Ti6Ga2O (P-3m1, #164)
functional: N12
conventional cell volume: 129.0 Å³
number of atoms in the cell: 9

PbBiO2Cl (Cmcm)
functional: r2SCAN+D3
conventional cell volume (Z = 4): 386.8 Å³